When Am2OCl8 (Immm) is calculated with r2SCAN+rVV10, the Am-projected spin moment magnitude from a calculation with spin-orbit coupling is 4.03 Bohr magnetons.